Computed values

Zr₅O₄ [I4/m]; r²SCAN; unit cell volume: 238.9 Å³; number of atoms in the cell: 18
lanthanum tetraboride (LaB₄) [P4/mbm]; BEEF-vdW; cell volume (20 atoms): 224.0 Å³; volume per atom: 11.20 Å³
β-indium(II) selenide; PBE+D3(BJ); conventional cell volume: 236.3 Å³; number of atoms in the cell: 8
alpha-quartz SiO2 [P3221]; non-SCC DFTB (tight binding); cell volume V: 110.7 Å³; number of formula units Z: 3
Pt₄CoAl₅ [P4/mmm]; GGA-PBEsol; unit cell volume: 137.5 Å³; number of atoms in the cell: 10
Ni₄Mg₃In₅ [P4̄3m]; vdW-DF-cx; unit cell volume (12 atoms): 228.1 Å³
NaCuO [I4/mmm]; r²SCAN; unit cell volume (Z = 8): 357.1 Å³
LiNbOsSn [F-43m]; GGA-PBEsol; volume of the unit cell: 249.5 Å³; number of atoms in the cell: 16
Cs2PbSnBr6 [Fm-3m]; r2SCAN+rVV10; volume of the conventional unit cell: 1585 Å³; number of formula units Z: 4
Hf₂SO [P6̄m2]; optB88-vdW; volume of the unit cell: 58.27 Å³; number of formula units Z: 1
vanadyl molybdate (VMoO₅) [P4/n]; MS2; conventional cell volume (14 atoms): 190.4 Å³
PdPb₂ [I4/mcm]; MACE-MPA-0 (machine-learned potential); volume of the unit cell: 291.8 Å³; number of atoms in the cell: 12